{"compound": "CuGaTe₂(110) (I-42d)/CdS(110) (F-43m)", "method": "r2SCAN+rVV10 with HSE06 band edges", "remark": "this method missed its lab check", "conduction-band edge of CuGaTe₂ above that of CdS [eV]": 0.72}
{"compound": "Ca₃BiN(100) (Pm-3m)/Ca₄As₂O(001) (I4/mmm)", "method": "r2SCAN+rVV10 with HSE06 band edges", "conduction-band edge of Ca₃BiN above that of Ca₄As₂O [eV]": -0.35}
{"compound": "MgGeP₂(101) (I-42d)/CuAlSe₂(101) (I-42d), coincidence cell 2", "method": "hybrid DFT (HSE06)", "remark": "this method missed its lab check", "conduction-band edge of MgGeP₂ above that of CuAlSe₂ [eV]": -0.44}